DFT results

NpBi3 in Pm-3m was studied in DFT-r2SCAN, where its volume of the unit cell equals 121.1 Å³, its number of formula units Z equals 1 and its volume per atom equals 30.27 Å³.